{"compound": "monoclinic Sc2ZrTaN4", "space_group": "P2/m", "method": "r²SCAN", "conventional cell volume [Å³]": 90.42, "number of atoms in the cell": 8}
{"compound": "NbVPt2", "space_group": "P4/mmm", "method": "MS-B86bl", "conventional cell volume (Z = 1) [Å³]": 59.71}
{"compound": "orthorhombic Y2NiZn5", "space_group": "Cmcm", "method": "r²SCAN", "conventional cell volume [Å³]": 572.8, "number of atoms in the cell": 32}
{"compound": "trigonal MgZn4S5", "space_group": "P3m1", "method": "r²SCAN", "conventional cell volume (20 atoms) [Å³]": 403.8}